InY₄Te₃ (No. 65) by r²SCAN → net magnetic moment 0.00 μB per atom
iron monoaluminide (No. 74) by HSE06 → net magnetic moment 1.24 μB per atom
ZrFe4Zn (F-43m) by r²SCAN → net magnetic moment 1.39 μB per atom
U3Zr4P8 (R-3m) by r²SCAN → net magnetic moment 0.44 μB per atom